Simulation summary

Task: estimate the r2SCAN result for FeRhIrGa (F-43m).
Answer: magnitude of ms(Fe) with SOC 3.39 μB, magnitude of ms(Rh) with SOC 0.65 μB, magnitude of ms(Ir) with SOC 0.58 μB and net spin magnetic moment including spin–orbit interaction 4.57 μB per formula unit

Task: estimate the r2SCAN result for Li₃AmS₃ (R-3).
Answer: magnitude of ms(Am) with SOC 5.67 μB and net spin magnetic moment including spin–orbit interaction 5.85 μB per formula unit

Q: What does r²SCAN+rVV10 give for Cs₂NaPuAt₆ (Fm-3m)?
A: The magnitude of ms(Pu) with SOC is 4.84 μB and the net spin magnetic moment including spin–orbit interaction is 4.92 μB per formula unit.

Task: estimate the r²SCAN+U+rVV10 result for Ge₂WF₈ (P-1).
Answer: magnitude of ms(W) with SOC 0.87 μB

Q: What does r²SCAN+U give for KMgNpCl₆ (P-31c)?
A: The magnitude of ms(Np) with SOC is 3.58 μB and the net spin magnetic moment including spin–orbit interaction is 3.88 μB per formula unit.

Task: estimate the r2SCAN result for BaYb₂Mo₄O₁₆ (C2/c).
Answer: magnitude of ms(Yb) with SOC 0.87 μB and net spin magnetic moment including spin–orbit interaction 1.83 μB per formula unit

Q: What does r2SCAN give for RbEuW₂O₈ (C2/c)?
A: The magnitude of ms(Eu) with SOC is 5.91 μB.

Q: What does r2SCAN give for Li₂CaNpF₈ (C2)?
A: The magnitude of ms(Np) with SOC is 2.49 μB.

Q: What does r²SCAN+rVV10 give for Ba₂MnThSe₅ (Cmc2₁)?
A: The magnitude of ms(Mn) with SOC is 4.17 μB.

Task: estimate the r²SCAN+rVV10 result for Tl₃CeSb₂S₆ (C2/m).
Answer: magnitude of ms(Ce) with SOC 0.95 μB and net spin magnetic moment including spin–orbit interaction 0.98 μB per formula unit

Task: estimate the r2SCAN result for SrAuF₆ (P-1).
Answer: magnitude of ms(Au) with SOC 0.38 μB

Task: estimate the r²SCAN+U result for Mn₃W(PO₄)₆ (R3).
Answer: magnitude of ms(Mn) with SOC 2.57 μB and net spin magnetic moment including spin–orbit interaction 3.00 μB per formula unit